DFT results

Crystal & Symmetry & Functional & Result \\
\hline
Na$_{3}$Ba$_{3}$AsSb$_{2}$ & P$\bar{6}$2m, no. 189 & PET-OMat-S (machine-learned potential) & unit cell volume (Z = 1) 311.8 Å³ \\
Mo4CoSiB2 & I4/mcm & DFT (r2SCAN) & cell volume (32 atoms) 382.1 Å³ \\
Ba$_{2}$MgSbO$_{6}$ & Fm$\bar{3}$m, no. 225 & DFT (r2SCAN) & volume of the conventional unit cell 550.1 Å³; number of formula units Z 4 \\
Tb11Ni4Zn9 & Cmmm & DFT (r2SCAN) & volume of the conventional unit cell (48 atoms) 1006 Å³ \\
ZnPb$_{3}$ & P6$_{3}$/mmc, no. 194 & DFT (PBE) & conventional cell volume (8 atoms) 228.8 Å³ \\
NbRhBi & F-43m & DFT (r2SCAN) & cell volume (12 atoms) 251.3 Å³ \\
BaCaZr$_{2}$O$_{6}$ & P4/mmm, no. 123 & DFT (PBE) & cell volume 146.7 Å³; number of atoms in the cell 10 \\
BaCuSb & I4$_{1}$md, no. 109 & r2SCAN+rVV10 & cell volume 341.6 Å³; number of formula units Z 4; volume per atom 28.47 Å³ \\